First-principles data

| Crystal | Space group | Theory | Resistivity rise at 300 K [% per K] | Resistivity at 77 K [μΩ cm] | Resistivity of 8nm wire along best of three axes at 300 K [μΩ cm] | Current weighted mean free path at 300 K [nm] | Drude lifetime at 300 K [fs] | Electronic thermal conductivity by Wiedemann Franz at 300 K [W/(m K)] |
|---|---|---|---|---|---|---|---|---|
| RhZrGe | Pnma | r2SCAN | 0.36 | 13 | 83 | 2.2 | 6.5 | 9.1 |
| Li2AgIn | F-43m | r2SCAN | 0.37 | 1.4 | 20 | 13 | 11 | 92 |
| Rh$_{3}$Zr$_{5}$ | P6$_{3}$/mcm | r2SCAN | 0.34 | 38 | 100 | 1.1 | 3.5 | 4.2 |
| Hg$_{7}$Rb$_{2}$ | P$\bar{3}$m1 | PBEsol + SOC | 0.34 | 13 | 73 | 4.7 | 5.8 | 14 |